{"formula": "BaMo(PO4)2", "sg": "P-3", "xc": "r2SCAN+U", "heat of formation [eV/atom]": -2.69}
{"formula": "V2InK3Cl9", "sg": "P-3m1, #164", "xc": "HSE06", "largest sphere-integrated V moment magnitude [Bohr magnetons]": 2.10}
{"formula": "BiNiAs", "sg": "Pmn21, #31", "xc": "r2SCAN", "unscreened plasma energy of the conduction electrons [eV]": 5.01, "lowest bare plasma energy over all polarisations [eV]": 4.60, "energy of the lowest plasmon mode [eV]": 17.77, "negative of the ratio of the real to the imaginary part of the permittivity at 633 nm": 0.20, "solar absorptance α_s (opaque) [%]": 36, "luminous transmittance T_lum for a 10 nm thin film [%]": 16}
{"formula": "AgNd3SiS7", "sg": "P63, #173", "xc": "r2SCAN", "average frequency weighted by the Ag partial VDOS [1/cm]": 111, "average frequency weighted by the Nd partial VDOS [1/cm]": 105, "average frequency weighted by the Si partial VDOS [1/cm]": 393, "average frequency weighted by the S partial VDOS [1/cm]": 243}
{"formula": "perovskite potassium magnesium hydride (110) grown on orthorhombic lanthanum chromite (100)", "xc": "r2SCAN+rVV10", "interface separation energy [J m⁻²]": 2.49, "shortest interatomic distance across the interface [angstrom]": 1.79, "dipole potential step across the interface [eV]": -0.189}
{"formula": "RaMg2RuH8", "sg": "P42/mmc", "xc": "r2SCAN", "average QTAIM atomic volume of Ra [Å^3]": 28.6, "average QTAIM atomic volume of Mg [Å^3]": 6.0, "average QTAIM atomic volume of Ru [Å^3]": 18.3, "average QTAIM atomic volume of H [Å^3]": 9.8}
{"formula": "CaY2Sb2", "sg": "P4/mbm", "xc": "r2SCAN+rVV10", "DOS at the Fermi level [per eV per atom]": 0.25}
{"formula": "beta-NaFeO2-type MgSiN2(100) slab", "xc": "r2SCAN+rVV10", "E_vac − E_VBM [eV]": 4.94}
{"formula": "SrMoN3", "sg": "P1", "case": "Si on N's site, site 1a at 0.65 0.38 0.68", "xc": "r2SCAN with HSE06 band edges", "(3+/2+) triple donor level above the valence band [eV]": 0.77, "(3+/2+) triple donor level below the conduction band [eV]": 0.66}
{"formula": "AlLa3Te6", "sg": "Cmc21, #36", "xc": "r2SCAN+rVV10 and r2SCAN", "dimensionless Fröhlich coupling strength for electrons": 1.19, "electron-polaron binding energy E_b [meV]": 25, "electron effective mass including polaronic renormalisation [m_0]": 0.81, "hole polaron coupling constant (Froehlich alpha)": 1.07, "hole-polaron binding energy E_b [meV]": 23, "polaron mass for holes [m_0]": 0.64}
{"formula": "CoMg4La", "sg": "Pmma, #51", "xc": "r2SCAN", "Co quadrupolar coupling constant C_Q (absolute value) [MHz]": 105, "highest Co NQR frequency [MHz]": 22.5}
{"formula": "C4H6CdClN2O4P", "sg": "P-1, #2", "xc": "r2SCAN+rVV10", "elastic constant C11 [GPa]": 55.6, "elastic constant C12 [GPa]": 21.4, "elastic constant C13 [GPa]": 26.7, "elastic constant C22 [GPa]": 64.0, "elastic constant C23 [GPa]": 16.8, "elastic constant C33 [GPa]": 40.5}